Simulation summary

magnesium indium sulfide (MgIn₂S₄) in Pnma, #62 by DFT-r2SCAN → average Bader charge of Mg 1.71 e, average Bader charge of In 1.40 e, average Bader charge of S -1.13 e
TlMnVCl₆ in C2, #5 by r²SCAN+U+rVV10 → magnetic moment per atom 0.8 Bohr magnetons per atom